Calculated properties

1. Ru2AlSn in No. 123: DFT (PBEsol) coefficient of linear expansion at 300 K averaged over the three principal axes 9.250 10⁻⁶/K, overall Grueneisen parameter (T = 300 K) 2.258, C_p at 300 K 95.28 J/(mol K), entropy at 298.15 K 117.92 J/(mol K)
2. chalcopyrite CuGaTe2 in I-42d: DFT (PBEsol) coefficient of linear expansion at 300 K averaged over the three principal axes 8.113 10⁻⁶/K, overall Grueneisen parameter (T = 300 K) 0.925, C_p at 300 K 96.48 J/(mol K), entropy at 298.15 K 161.08 J/(mol K); vs lab value: linear thermal expansion coefficient = 6.9 10⁻⁶/K
3. Sc4P3Te in No. 194: DFT (r2SCAN) ΔE_hull 1 meV/atom, cohesion energy 5.23 eV per atom, DOS(E_F) 0.20 per eV per atom, bare Sommerfeld coefficient 3.68 mJ/(mol K²), density ρ 4.10 g/cm³, SOC-corrected formation energy -1.663 eV per atom
4. VSeS in Pm, on the lattice of TaSeS: PBEsol+DMFT electronic specific heat coefficient 16.614 mJ/(mol K²)
5. LaCuO3 in Ama2: DFT (r2SCAN) entropy of lattice vibrations at 50 K 7.0 J/(mol K), entropy of lattice vibrations at 100 K 26.5 J/(mol K), entropy of lattice vibrations at 200 K 68.5 J/(mol K), entropy of lattice vibrations at 298 K 104.5 J/(mol K), entropy of lattice vibrations at 600 K 181.0 J/(mol K), entropy of lattice vibrations at 1000 K 242.0 J/(mol K)
6. CmTeCl in P4/nmm: r²SCAN+rVV10 entropy of lattice vibrations at 50 K 0.79 k_B per atom, entropy of lattice vibrations at 100 K 2.07 k_B per atom, entropy of lattice vibrations at 200 K 3.85 k_B per atom, entropy of lattice vibrations at 298 K 4.98 k_B per atom, entropy of lattice vibrations at 600 K 7.04 k_B per atom, entropy of lattice vibrations at 1000 K 8.56 k_B per atom
7. BaC2O4·2H2O in No. 14: r²SCAN+rVV10 constant-volume heat capacity (Cv, 50 K) 39 J/(mol K), constant-volume heat capacity (Cv, 100 K) 88 J/(mol K), constant-volume heat capacity (Cv, 200 K) 140 J/(mol K), constant-volume heat capacity (Cv, 298 K) 174 J/(mol K), constant-volume heat capacity (Cv, 600 K) 234 J/(mol K), constant-volume heat capacity (Cv, 1000 K) 270 J/(mol K)
8. Nb3Rh3Pd2 in No. 71: DFT (r2SCAN) ΔE_hull 51 meV/atom, cohesion energy 5.91 eV per atom, DOS(E_F) 0.69 per eV per atom, bare Sommerfeld coefficient 13.04 mJ/(mol K²), density ρ 10.82 g/cm³
9. V6MoMn in P4/mmm: DFT (r2SCAN) ΔE_hull 45 meV/atom, cohesion energy 4.67 eV per atom, DOS(E_F) 1.11 per eV per atom, bare Sommerfeld coefficient 20.96 mJ/(mol K²), density ρ 7.12 g/cm³
10. Sr2HfRuO6 in No. 225: DFT (r2SCAN) ΔE_hull 16 meV/atom, cohesion energy 6.16 eV per atom, DOS(E_F) 0.25 per eV per atom, bare Sommerfeld coefficient 6.0 mJ/(mol K²), density ρ 7.05 g/cm³, SOC-corrected formation energy -2.836 eV per atom
11. Lu2NiGa in P4/mmm: PBEsol+DMFT electronic specific heat coefficient 6.180 mJ/(mol K²)
12. MgRh2IrC in No. 123: DFT (r2SCAN) ΔE_hull 55 meV/atom, cohesion energy 5.66 eV per atom, DOS(E_F) 0.62 per eV per atom, bare Sommerfeld coefficient 7.30 mJ/(mol K²), density ρ 10.89 g/cm³, SOC-corrected formation energy -0.185 eV per atom
13. Na3MoO4Cl in No. 129: DFT (r2SCAN) constant-volume heat capacity (Cv, 50 K) 45.0 J/(mol K), constant-volume heat capacity (Cv, 100 K) 107.1 J/(mol K), constant-volume heat capacity (Cv, 200 K) 162.0 J/(mol K), constant-volume heat capacity (Cv, 298 K) 184.5 J/(mol K), constant-volume heat capacity (Cv, 600 K) 210.6 J/(mol K), constant-volume heat capacity (Cv, 1000 K) 218.7 J/(mol K)
14. Sc3TaFe8 in R3m: DFT (r2SCAN) ΔE_hull 0.0 meV/atom, cohesion energy 4.94 eV per atom, DOS(E_F) 0.34 per eV per atom, bare Sommerfeld coefficient 9.7 mJ/(mol K²), density ρ 7.42 g/cm³, SOC-corrected formation energy -0.160 eV per atom
15. GdY3V4O16 in No. 21: DFT (r2SCAN) constant-volume heat capacity (Cv, 50 K) 65 J/(mol K), constant-volume heat capacity (Cv, 100 K) 199 J/(mol K), constant-volume heat capacity (Cv, 200 K) 360 J/(mol K), constant-volume heat capacity (Cv, 298 K) 444 J/(mol K), constant-volume heat capacity (Cv, 600 K) 545 J/(mol K), constant-volume heat capacity (Cv, 1000 K) 576 J/(mol K)
16. 3R beta-CuCNS in No. 160: DFT (r2SCAN) entropy at 298.15 K 104.12 J/(mol K)
17. CoIrPt4 in Cmmm: PBEsol+DMFT electronic specific heat coefficient 54.072 mJ/(mol K²)
18. La2ZnGa in No. 123: DFT (r2SCAN) ΔE_hull 41 meV/atom, cohesion energy 3.52 eV per atom, DOS(E_F) 0.97 per eV per atom, bare Sommerfeld coefficient 9.12 mJ/(mol K²), density ρ 6.41 g/cm³
19. Ba2CuGe3 in No. 69: DFT (r2SCAN) ΔE_hull 0.0 meV/atom, cohesion energy 3.87 eV per atom, DOS(E_F) 0.15 per eV per atom, bare Sommerfeld coefficient 2.04 mJ/(mol K²), density ρ 5.77 g/cm³
20. ScZrCu in No. 12: DFT (r2SCAN) ΔE_hull 61 meV/atom, cohesion energy 4.66 eV per atom, DOS(E_F) 0.78 per eV per atom, bare Sommerfeld coefficient 5.55 mJ/(mol K²), density ρ 5.71 g/cm³
21. K3Ca2UTe6 in No. 12: r²SCAN+rVV10 entropy of lattice vibrations at 50 K 91 J/(mol K), entropy of lattice vibrations at 100 K 229 J/(mol K), entropy of lattice vibrations at 200 K 414 J/(mol K), entropy of lattice vibrations at 298 K 529 J/(mol K), entropy of lattice vibrations at 600 K 736 J/(mol K), entropy of lattice vibrations at 1000 K 887 J/(mol K)
22. Gd2Ir2Be in Immm: DFT (r2SCAN) ΔE_hull 0.0 meV/atom, cohesion energy 5.97 eV per atom, DOS(E_F) 0.44 per eV per atom, bare Sommerfeld coefficient 5.20 mJ/(mol K²), density ρ 12.32 g/cm³, SOC-corrected formation energy -0.740 eV per atom
23. AuRhS2 in No. 166: DFT (PBEsol) entropy at 298.15 K 120.04 J/(mol K)
24. Ti2CF2 MXene: PBEsol+DMFT electronic specific heat coefficient 6.330 mJ/(mol K²)